Calculated properties

We ran r2SCAN+rVV10 on rhombohedral Bi1 Cr1 S3 [R3c, #161] and found that its computed least direct gap is 0.60 eV.